compound, symmetry, system, theory, γ [mJ/(mol K²)]
PdAuIn2, No. 164, -1.5% biaxial strain in the (0001) plane, PBEsol+DMFT, 5.140
Sc6RuTe2, No. 189, -2.25% uniaxial strain along [1-100], PBEsol+DMFT, 24.777
AgCuNi2O4, No. 187, -, PBEsol+DMFT, 76.152
RhNi3Ag2, No. 38, -, PBEsol+DMFT, 92.10
Co4Ni, Immm, "(010) surface, 3.5 Å film", PBEsol+DMFT, 236.00
Ta2Co3Al3, No. 99, -, PBEsol+DMFT, 18.264
Cr2Au3Cu, No. 123, on the lattice of Cr2Co3Cu, PBEsol+DMFT, 17.268
VIr, No. 141, on the lattice of TaIr, PBEsol+DMFT, 8.822